DFT results

Formula; Symmetry; Functional; Result
MgZrO3; Imma; PET-MAD-S 1.6+D3(BJ) (machine-learned potential); cell volume V (Z = 4) 234.5 Å³
Cs2LiRhF6; #164; DFT-LDA; "volume of the conventional unit cell 156.2 Å³; number of formula units Z 1"
HfZr2TiS8; P-4m2; MACE-MPA-0 (machine-learned potential); unit-cell volume (12 atoms) 241.1 Å³
β-silyl rubidium; -; SCAN+rVV10; unit-cell volume (Z = 2) 175.1 Å³
BaSr3Cd4Sb4Br4; Pm; PET-MAD-S 1.6 (machine-learned potential); cell volume (16 atoms) 530.1 Å³
Sr2Rh; #225; optB88-vdW; unit cell volume (12 atoms) 365.8 Å³
Zn2GaPN4; #82; r2SCAN meta-GGA; conventional cell volume (16 atoms) 169.5 Å³
CuSO4; Cmcm; DFT (PBEsol); "unit cell volume (Z = 4) 262.9 Å³; volume per atom 10.95 Å³"
MgB12C2; #166; PET-OMAD-S (machine-learned potential); "unit cell volume (hexagonal axes, Z = 3) 346.6 Å³; volume per atom 7.703 Å³"
Pd3GaBiS2; #166; SevenNet-l3i5 (machine-learned potential); "unit cell volume (hexagonal axes) 402.2 Å³; number of atoms in the cell 21; volume per atom 19.15 Å³"
Sn2MgO3; #129; rev-vdW-DF2; "volume of the unit cell 211.5 Å³; number of formula units Z 2"
Ni3Fe; #59; DFT (PBEsol); conventional cell volume (8 atoms) 84.65 Å³
In2GaAlO6; #146; MACE-MPA-0 (machine-learned potential); "conventional cell volume (hexagonal axes) 329.8 Å³; number of formula units Z 3"
PbSi2N4; #122; SevenNet-0 (machine-learned potential); volume of the conventional unit cell (Z = 4) 341.8 Å³
Ba3TiSe5; #140; DFT (PBEsol); conventional cell volume (36 atoms) 1060 Å³
magnesium sulphide; #156; PET-MAD-S 1.6 (machine-learned potential); "cell volume V 908.1 Å³; number of atoms in the cell 40"